Simulation summary

monoclinic IrSnSe4 (space group C2/m), under biaxial strain of -1.6% in the (100) plane | r2SCAN+D3(BJ) | frequency of the lowest Γ-point optical mode (negative values denote imaginary frequencies): 62.93 cm-1
cristobalite-type PNO (space group I212121) | DFT-r2SCAN | frequency of the lowest Γ-point optical mode (negative values denote imaginary frequencies): 229.1 cm-1 | relative permittivity ε_r (electronic contribution, averaged over directions): 3.043 | directionally averaged long-wavelength refractive index: 1.744
hexagonal copper aluminum diselenide (space group P63/mmc) | DFT-PBEsol | frequency of the lowest Γ-point optical mode (negative values denote imaginary frequencies): 10.64 cm-1
tetragonal Ru2Al3 (space group I4/mmm), +2.25% shear, axes [100] and [001] | DFT-r2SCAN | frequency of the lowest Γ-point optical mode (negative values denote imaginary frequencies): 147.5 cm-1
Sc2Co3Pt (space group R-3m) | DFT-HSE06 | frequency of the lowest Γ-point optical mode (negative values denote imaginary frequencies): 114.3 cm-1
rhombohedral FrRb2Ag3Bi2 (space group R-3m) | DFT-HSE06 | frequency of the lowest Γ-point optical mode (negative values denote imaginary frequencies): 29.41 cm-1
cubic Ca3AlO (space group Pm-3m), uniaxially strained by +0.5% along [110] | DFT-PBEsol | frequency of the lowest Γ-point optical mode (negative values denote imaginary frequencies): 146.9 cm-1
tetragonal BeZnGe2N4 (space group I-4) | PET-OMat-S (machine-learned potential) | frequency of the lowest Γ-point optical mode (negative values denote imaginary frequencies): 190.7 cm-1
orthorhombic Rb2PdF3Br (space group Amm2) | DFT-PBEsol | frequency of the lowest Γ-point optical mode (negative values denote imaginary frequencies): 48.82 cm-1
rhombohedral SrSnF6 (space group R-3) | SG4 | frequency of the lowest Γ-point optical mode (negative values denote imaginary frequencies): 22.91 cm-1
BaCu2Si (space group R-3m) | DFT-PBEsol | frequency of the lowest Γ-point optical mode (negative values denote imaginary frequencies): 67.20 cm-1 | phonon-limited basal-plane resistivity at 300 K: 21.14 μΩ·cm | phonon-limited resistivity along the c axis at 300 K: 84.51 μΩ·cm | electron-phonon coupling parameter: 0.649 | electronic mean free path ℓ at 300 K: 6.280 nm
cubic SrPdCd4 (space group F-43m) | SevenNet-0 (machine-learned potential) | frequency of the lowest Γ-point optical mode (negative values denote imaginary frequencies): -33.93 cm-1
monoclinic AlSCl (space group P21/m) | PET-OMat-S+D3(BJ) (machine-learned potential) | frequency of the lowest Γ-point optical mode (negative values denote imaginary frequencies): 74.73 cm-1
NaBaSeF (space group P4/nmm) | N12 | frequency of the lowest Γ-point optical mode (negative values denote imaginary frequencies): 57.59 cm-1 | relative permittivity ε_r (electronic contribution, averaged over directions): 4.033 | directionally averaged long-wavelength refractive index: 2.008
Ti3CuZn2 (space group P4/mmm) | DFT-PBEsol | frequency of the lowest Γ-point optical mode (negative values denote imaginary frequencies): 107.2 cm-1
tetragonal Cu2YGaS4 (space group I-4), at the lattice parameters of Cu2InGaS4 | DFT-r2SCAN | frequency of the lowest Γ-point optical mode (negative values denote imaginary frequencies): 54.89 cm-1